Computed values

Calculations on TlBaI3 [P4/nmm] with r2SCAN+rVV10 yield a volume per atom of 43.0 Å^3/atom.